First-principles data

ScAlN2 [P3m1] by DFT-r2SCAN → unit cell volume 99.06 Å³, number of formula units Z 2
Ni3Pt5 [Cmmm, orthorhombic] by EAM (force field) → unit cell volume 212.3 Å³, number of atoms in the cell 16
ZnInAsTe [R3m] by DFT-PBEsol → unit cell volume (hexagonal axes, Z = 3) 337.5 Å³, volume per atom 28.12 Å³
AlGaSeTe [P63mc, hexagonal] by r2SCAN+D4 → unit cell volume 222.3 Å³, number of atoms in the cell 8
CH3N3O2S [P-1, triclinic] by r2SCAN+D3(BJ) → unit cell volume 222.1 Å³, number of atoms in the cell 20
CoSnU [P-62m, hexagonal] by DFT-PBEsol → unit cell volume (9 atoms) 166.1 Å³, volume per atom 18.46 Å³
LaCo6Si6 [C2/m] by DFT-r2SCAN → unit-cell volume 345.3 Å³, number of formula units Z 2
Ba5InSe6 [C2/m, monoclinic] by r2SCAN+rVV10 → unit cell volume (24 atoms) 827.0 Å³
SSe5Sn3 [R3, rhombohedral] by PET-OMAD-S+D3(BJ) (machine-learned potential) → unit cell volume (hexagonal axes, 27 atoms) 621.2 Å³
γ-silver(I) tungstate [Fd-3m, cubic] by B3LYP → volume of the conventional unit cell 871.4 Å³, number of formula units Z 8
In3GaAs4 [P-43m] by PET-OMAD-S (machine-learned potential) → unit cell volume 214.6 Å³, number of formula units Z 1
BaHf3O24V8 [P-1, triclinic] by DFT-HSE06 → conventional cell volume (Z = 1) 514.8 Å³, volume per atom 14.30 Å³
perovskite barium hafnium sulfide by DFT-r2SCAN → unit cell volume 489.6 Å³, number of atoms in the cell 20
Ba2Ge3Te [Cmcm] by r2SCAN+rVV10 → unit cell volume (24 atoms) 744.5 Å³
Ba11C2N10 [P42nm, tetragonal] by DFT-PBEsol → volume of the unit cell 1048 Å³, number of formula units Z 2
tantala [I4/mmm, tetragonal] by DFT-PBE → unit-cell volume (14 atoms) 263.1 Å³, volume per atom 18.79 Å³